First-principles data

| Formula | Space group | Functional | Result |
|---|---|---|---|
| rhombohedral Ge4SnSTe4 | R-3m, #166 | PBEsol | unit cell volume (hexagonal axes) 756.5 Å³; number of formula units Z 3 |
| LaCu2Sn2 | P4/nmm | r²SCAN | unit cell volume 214.7 Å³; number of atoms in the cell 10; volume per atom 21.47 Å³ |
| Cs2TiCl6 | Fm-3m | PBE | unit cell volume 1190 Å³; number of atoms in the cell 36 |
| trigonal BaMgGa2Sn2 | P-3m1, #164 | r²SCAN | unit cell volume (Z = 1) 160.5 Å³ |
| trigonal CsLiTeCl6 | P312, #149 | PET-OMAD-S (machine-learned potential) | unit cell volume 291.9 Å³; number of atoms in the cell 9; volume per atom 32.44 Å³ |
| monoclinic Pd6In5Sn3 | Cm, #8 | r²SCAN | unit cell volume (28 atoms) 589.6 Å³ |
| MgSiO3 | Pm-3m | MS-PBEl | unit cell volume (5 atoms) 43.53 Å³ |
| zinc-blende aluminum nitride | - | PBE | unit cell volume 85.56 Å³; number of atoms in the cell 8 |
| hexagonal ordered CuS0.5Se0.5 | P-6m2, #187 | PBEsol | unit cell volume 61.03 Å³; number of atoms in the cell 4 |
| GaInN2 | R-3m | PBEsol | unit cell volume (hexagonal axes, 12 atoms) 131.8 Å³ |
| hexagonal La2GeI2 | P6_3/mmc, #194 | r²SCAN+rVV10 | unit cell volume (10 atoms) 377.5 Å³; volume per atom 37.75 Å³ |
| tetragonal MoCo2Al | P4/mmm, #123 | PBEsol | unit cell volume 47.43 Å³; number of formula units Z 1 |